Simulation summary

When Mg2 O8 Pd3 (space group C2/m) is calculated with DFT-r2SCAN, the avg. Bader vol. (Mg) is 5.2 Å^3, the avg. Bader vol. (Pd) is 10.9 Å^3 and the avg. Bader vol. (O) is 13.0 Å^3. When SrPd2Al2 (space group P4/nmm) is calculated with DFT-r2SCAN, the avg. Bader vol. (Sr) is 18.3 Å^3, the avg. Bader vol. (Pd) is 30.1 Å^3 and the avg. Bader vol. (Al) is 10.9 Å^3. We ran DFT-r2SCAN on Ga2 Mg3 S6 (space group R3) and found that its avg. Bader vol. (Mg) is 6.3 Å^3, its avg. Bader vol. (Ga) is 12.7 Å^3 and its avg. Bader vol. (S) is 35.0 Å^3. We ran DFT-r2SCAN on Ge8 Ni1 Sc4 (space group Pmm2) and found that its avg. Bader vol. (Sc) is 11.4 Å^3, its avg. Bader vol. (Ni) is 14.2 Å^3 and its avg. Bader vol. (Ge) is 21.4 Å^3. When Br9 Ca1 Hg2 Rb3 (space group P-3m1) is calculated with r2SCAN+rVV10, the avg. Bader vol. (Rb) is 32.8 Å^3, the avg. Bader vol. (Ca) is 13.1 Å^3, the avg. Bader vol. (Hg) is 20.1 Å^3 and the avg. Bader vol. (Br) is 40.3 Å^3. We ran DFT-r2SCAN on Au2 Mg7 (space group P-3m1) and found that its avg. Bader vol. (Au) is 47.8 Å^3. When Ra2Cu3O4Br2 (space group I4/mmm) is calculated with r2SCAN+U, the avg. Bader vol. (Ra) is 29.1 Å^3, the avg. Bader vol. (Cu) is 13.3 Å^3, the avg. Bader vol. (O) is 14.5 Å^3 and the avg. Bader vol. (Br) is 41.5 Å^3. When Ca1 Cu1 F6 Pd1 (space group P4₂nm) is calculated with r2SCAN+U, the avg. Bader vol. (Ca) is 11.7 Å^3, the avg. Bader vol. (Cu) is 9.0 Å^3, the avg. Bader vol. (Pd) is 15.1 Å^3 and the avg. Bader vol. (F) is 14.4 Å^3. When BaIr2GeB (space group I4mm) is calculated with DFT-r2SCAN, the avg. Bader vol. (Ba) is 25.9 Å^3, the avg. Bader vol. (Ir) is 20.6 Å^3, the avg. Bader vol. (Ge) is 19.9 Å^3 and the avg. Bader vol. (B) is 10.6 Å^3. When Ga3 I4 Rb1 (space group Cmmm) is calculated with r2SCAN+rVV10, the avg. Bader vol. (Rb) is 28.0 Å^3, the avg. Bader vol. (Ga) is 25.9 Å^3 and the avg. Bader vol. (I) is 49.8 Å^3. When Ca1 Cs1 Ga1 Te3 (space group Cmcm) is calculated with r2SCAN+rVV10, the avg. Bader vol. (Cs) is 40.0 Å^3, the avg. Bader vol. (Ca) is 14.5 Å^3, the avg. Bader vol. (Ga) is 18.0 Å^3 and the avg. Bader vol. (Te) is 50.1 Å^3. We ran r2SCAN+rVV10 on C₇H₁₅NO₁₀Zn (space group P-1) and found that its avg. Bader vol. (N) is 13.1 Å^3, its avg. Bader vol. (H) is 2.5 Å^3, its avg. Bader vol. (Zn) is 8.9 Å^3, its avg. Bader vol. (C) is 8.2 Å^3 and its avg. Bader vol. (O) is 16.6 Å^3.